Simulation summary

DFT (PBEsol) gives GaAlAs<sub>2</sub> (R-3m, #166) a volume of the conventional unit cell (hexagonal axes) of 222.2 Å³, a number of formula units Z of 3 and a volume per atom of 18.51 Å³. DFT (PBE) predicts that Mg<sub>2</sub>ZnO<sub>3</sub> (Immm, #71) has a volume of the conventional unit cell (Z = 2) of 117.5 Å³. DFT (r2SCAN) predicts that Rh<sub>4</sub>Pt<sub>3</sub>Zn (C2/m, #12) has a volume of the conventional unit cell of 228.2 Å³, a number of formula units Z of 2 and a volume per atom of 14.26 Å³. MACE-MPA-0 (machine-learned potential) predicts that NbSn<sub>2</sub> (P6<sub>4</sub>22, #181) has a volume of the conventional unit cell of 185.3 Å³ and a number of atoms in the cell of 9. PET-MAD-S 1.6 (machine-learned potential) predicts that tantalum monosulfide (Pnma, #62) has a volume of the conventional unit cell (Z = 4) of 127.3 Å³. SevenNet-l3i5 (machine-learned potential) predicts that Ti<sub>3</sub>Fe<sub>2</sub>Zn (P4/mmm, #123) has a volume of the conventional unit cell (6 atoms) of 82.22 Å³. DFT (PBEsol) predicts that Mg3S2Te (P-3m1) has a volume of the conventional unit cell of 240.4 Å³ and a number of atoms in the cell of 12. DFT (PBEsol) gives Hg5S3Se2 (R3m) a volume of the conventional unit cell (hexagonal axes) of 804.2 Å³ and a number of formula units Z of 3.